Simulation summary

crystal	symmetry	case	method	remark	electron band mass [m₀]
C6H8NNaO5	Ima2	-	r2SCAN+rVV10	-	3.60
GaCrAsO6	P42nm, tetragonal	-	r2SCAN+U	-	5.20
lanthanum scandium aluminum oxide LaScAl2O6	P4/mmm, tetragonal	P = 6 GPa	DFT (r2SCAN)	-	0.80
CaLaON	P4/mmm, tetragonal	-	DFT (r2SCAN)	-	0.40
BaSrNF	R3m, rhombohedral	-	DFT (r2SCAN)	-	0.54
cesium bismuth vanadium iodide CsBiVI6	P312, trigonal	-	r2SCAN+U+rVV10	-	2.30
yttrium scandium selenide YScSe3	Imm2, orthorhombic	-	r2SCAN+rVV10	-	0.48
ordered Sr0.5Ca0.5I0.25Br1.75	Cm, monoclinic	-	DFT (LDA)	doubtful	0.63
Rb2GeTeSe2	C2/m, monoclinic	-	r2SCAN+rVV10	-	0.97
sodium bismuth scandium oxide Na2BiScO4	P2/m, monoclinic	-	DFT (r2SCAN)	-	1.70
strontium phosphide SrP4	P21/c, monoclinic	-	r2SCAN+rVV10	-	0.81
sulfur dioxide	Aea2, orthorhombic	P = 3 GPa	DFT (LDA)	-	1.36
C4H8BF4N5	P-1	-	r2SCAN+rVV10	-	13.00
NpS2Cl2	C2/m, monoclinic	-	r2SCAN+rVV10	-	10.00
Sn5(PO4)6	R-3, rhombohedral	-	DFT (r2SCAN)	-	1.40
strontium platinum nitride Sr2PtN2	I4/mmm, tetragonal	-	DFT (r2SCAN)	-	1.80